YSc2N3 (Cmcm) by r2SCAN+D3(BJ)-ATM -> unit cell volume (24 atoms) 298.8 Å³
Au₄NiPd₄Ta (Cmmm) by PBEsol -> unit cell volume 306.4 Å³, number of formula units Z 2, volume per atom 15.32 Å³
Ag₂PdSn (Pm) by PBE -> volume of the unit cell (Z = 2) 146.1 Å³
Ga₄Mn₂RhRu₅ (Cm) by SevenNet-l3i5 (machine-learned potential) (remark: not the ground state) -> volume of the unit cell (24 atoms) 329.8 Å³, volume per atom 13.74 Å³
Au₄Cu₃Ni (Pmmm) by r2SCAN -> unit cell volume 114.8 Å³, number of atoms in the cell 8
Ir₃Ni (Pm-3m) by MACE-MPA-0 (machine-learned potential) -> unit cell volume (4 atoms) 55.19 Å³
Cd2Zn2SeTe3 (Pmm2) by PET-OMat-S+D3(BJ) (machine-learned potential) -> unit cell volume 238.4 Å³, number of formula units Z 1
Cs₂F₇Np₂O₄P (P2₁/c) by r2SCAN -> unit cell volume (64 atoms) 1053 Å³
YRhWO6 (P-31c) by r2SCAN -> volume of the unit cell 224.1 Å³, number of formula units Z 2
Cl₆CuNiRb₂ (P-3m1) by r2SCAN -> cell volume V 247.7 Å³, number of atoms in the cell 10
Hg₅SeTe₄ (R3m) by LDA -> unit-cell volume (hexagonal axes) 944.9 Å³, number of formula units Z 3, volume per atom 31.50 Å³
Al₃Hf₃Si₂Zn (P-62m) by r2SCAN -> conventional cell volume (Z = 1) 147.3 Å³
Co₂Si₂Zr (I4/mmm) by PBEsol -> cell volume 131.4 Å³, number of atoms in the cell 10, volume per atom 13.14 Å³
orthorhombic vanadium(III) orthophosphate (Cmcm) by HSE06 -> volume of the conventional unit cell (24 atoms) 258.2 Å³, volume per atom 10.76 Å³
Ba₂O₆PbTi (Fm-3m) by PBEsol -> cell volume 557.8 Å³, number of formula units Z 4
lead(II) zirconate (P4mm) by LDA -> unit cell volume 70.51 Å³, number of formula units Z 1
CdO₆Si₂Zn (Cm) by MACE-MPA-0 (machine-learned potential) -> cell volume V 200.3 Å³, number of formula units Z 2
CuIn₂PtTi₂ (P-6m2) by r2SCAN -> volume of the unit cell (Z = 1) 102.0 Å³
CaBiBO4 (C2/m) by r2SCAN -> unit cell volume (Z = 4) 378.3 Å³, volume per atom 13.51 Å³
HfPRh (F-43m) by SevenNet-l3i5+D3(BJ) (machine-learned potential) -> volume of the unit cell (12 atoms) 204.6 Å³, volume per atom 17.05 Å³
PTi₆ (P-31m) by PET-OMAD-S (machine-learned potential) -> conventional cell volume (Z = 1) 120.1 Å³
ScBiO4 (Cmmm) by PBEsol -> volume of the unit cell (12 atoms) 155.0 Å³
Zn4TeSSe2 (Cm) by Stillinger-Weber (force field) -> unit-cell volume 754.1 Å³, number of atoms in the cell 32
rock salt zirconium(IV) carbide by SG4 -> cell volume (8 atoms) 101.6 Å³
AlSc₃Zn (Cmcm) by r2SCAN -> volume of the unit cell (Z = 4) 405.2 Å³
Ag₄I₂Se₂Sr (P4/mmm) by PBEsol -> volume of the conventional unit cell (9 atoms) 262.4 Å³
thulium pentaphosphide (P2₁/m) by r2SCAN+rVV10 -> cell volume V (12 atoms) 235.7 Å³
tungsten sulfide selenide (P-6m2) by rev-vdW-DF2 -> unit cell volume (12 atoms) 234.1 Å³, volume per atom 19.51 Å³
Al₂As₅BGa₂ (R3m) by GFN1-xTB (tight binding) -> cell volume V (hexagonal axes) 625.6 Å³, number of formula units Z 3
BaSe₂Zn (P4₂/m) by PBEsol -> volume of the conventional unit cell (8 atoms) 272.7 Å³
BeO₃Zn₂ (Cc) by r2SCAN -> unit cell volume (24 atoms) 236.2 Å³, volume per atom 9.840 Å³
MgMn₄O₈ (C2/m) by r2SCAN+U -> cell volume V 267.8 Å³, number of atoms in the cell 26